{"formula": "K2Pb(OH)6", "sg": "R-3", "xc": "r²SCAN", "root-mean-square displacement of K along one axis at 0 K [Å]": 0.064, "root-mean-square displacement of Pb along one axis at 0 K [Å]": 0.034, "root-mean-square displacement of O along one axis at 0 K [Å]": 0.069, "root-mean-square displacement of H along one axis at 0 K [Å]": 0.132}
{"formula": "K3AsSe3", "sg": "P213", "xc": "r2SCAN+rVV10", "root-mean-square displacement of K along one axis at 0 K [Å]": 0.068, "root-mean-square displacement of As along one axis at 0 K [Å]": 0.050, "root-mean-square displacement of Se along one axis at 0 K [Å]": 0.053}
{"formula": "AlB12C2", "sg": "Cm", "xc": "r²SCAN", "root-mean-square displacement of Al along one axis at 0 K [Å]": 0.048, "root-mean-square displacement of B along one axis at 0 K [Å]": 0.050, "root-mean-square displacement of C along one axis at 0 K [Å]": 0.048}
{"formula": "NaNbSSe", "sg": "P63mc, no. 186", "xc": "r²SCAN", "root-mean-square displacement of Na along one axis at 0 K [Å]": 0.066, "root-mean-square displacement of Nb along one axis at 0 K [Å]": 0.033, "root-mean-square displacement of Se along one axis at 0 K [Å]": 0.038, "root-mean-square displacement of S along one axis at 0 K [Å]": 0.046}
{"formula": "Ag2O12SrV4", "sg": "P4/nbm, no. 125", "xc": "r²SCAN", "root-mean-square displacement of Ag along one axis at 0 K [Å]": 0.047, "root-mean-square displacement of Sr along one axis at 0 K [Å]": 0.041, "root-mean-square displacement of V along one axis at 0 K [Å]": 0.042, "root-mean-square displacement of O along one axis at 0 K [Å]": 0.065}
{"formula": "Br9Cs3Ho2", "sg": "R-3c, no. 167", "xc": "r2SCAN+rVV10", "root-mean-square displacement of Cs along one axis at 0 K [Å]": 0.054, "root-mean-square displacement of Ho along one axis at 0 K [Å]": 0.039, "root-mean-square displacement of Br along one axis at 0 K [Å]": 0.056}
{"formula": "NiAs-type cobalt monoantimonide", "sg": "P63/mmc, no. 194", "xc": "r²SCAN", "root-mean-square displacement of Co along one axis at 0 K [Å]": 0.041, "root-mean-square displacement of Sb along one axis at 0 K [Å]": 0.034}
{"formula": "Ba5O21Y8Zn4", "sg": "I4/m, no. 87", "xc": "r²SCAN", "root-mean-square displacement of Ba along one axis at 0 K [Å]": 0.037, "root-mean-square displacement of Y along one axis at 0 K [Å]": 0.034, "root-mean-square displacement of Zn along one axis at 0 K [Å]": 0.040, "root-mean-square displacement of O along one axis at 0 K [Å]": 0.059}
{"formula": "La2Se4Sr", "sg": "I-42d, no. 122", "xc": "r2SCAN+rVV10", "root-mean-square displacement of Sr along one axis at 0 K [Å]": 0.043, "root-mean-square displacement of La along one axis at 0 K [Å]": 0.037, "root-mean-square displacement of Se along one axis at 0 K [Å]": 0.043}
{"formula": "O12Sb5Y3", "sg": "I-43m, no. 217", "xc": "r²SCAN", "root-mean-square displacement of Y along one axis at 0 K [Å]": 0.037, "root-mean-square displacement of Sb along one axis at 0 K [Å]": 0.034, "root-mean-square displacement of O along one axis at 0 K [Å]": 0.059}
{"formula": "Ba2YAg5Se6", "sg": "C2/m", "xc": "r2SCAN+rVV10", "root-mean-square displacement of Ag along one axis at 0 K [Å]": 0.051, "root-mean-square displacement of Ba along one axis at 0 K [Å]": 0.041, "root-mean-square displacement of Y along one axis at 0 K [Å]": 0.042, "root-mean-square displacement of Se along one axis at 0 K [Å]": 0.044}
{"formula": "CuMnSe4Zn2", "sg": "I-42m, no. 121", "xc": "r²SCAN", "root-mean-square displacement of Cu along one axis at 0 K [Å]": 0.052, "root-mean-square displacement of Zn along one axis at 0 K [Å]": 0.050, "root-mean-square displacement of Mn along one axis at 0 K [Å]": 0.050, "root-mean-square displacement of Se along one axis at 0 K [Å]": 0.044}
{"formula": "Al7Au3Ca", "sg": "R-3c, no. 167", "xc": "r²SCAN", "root-mean-square displacement of Ca along one axis at 0 K [Å]": 0.050, "root-mean-square displacement of Au along one axis at 0 K [Å]": 0.032, "root-mean-square displacement of Al along one axis at 0 K [Å]": 0.054}
{"formula": "Cr6Ge6Sc", "sg": "Amm2, no. 38", "xc": "r²SCAN", "root-mean-square displacement of Sc along one axis at 0 K [Å]": 0.049, "root-mean-square displacement of Cr along one axis at 0 K [Å]": 0.041, "root-mean-square displacement of Ge along one axis at 0 K [Å]": 0.041}
{"formula": "Ag4HfTe4", "sg": "I-42m, no. 121", "xc": "r2SCAN+rVV10", "root-mean-square displacement of Ag along one axis at 0 K [Å]": 0.052, "root-mean-square displacement of Hf along one axis at 0 K [Å]": 0.033, "root-mean-square displacement of Te along one axis at 0 K [Å]": 0.043}
{"formula": "La2O5Sr2", "sg": "Cmce, no. 64", "xc": "r²SCAN", "root-mean-square displacement of Sr along one axis at 0 K [Å]": 0.041, "root-mean-square displacement of La along one axis at 0 K [Å]": 0.033, "root-mean-square displacement of O along one axis at 0 K [Å]": 0.064}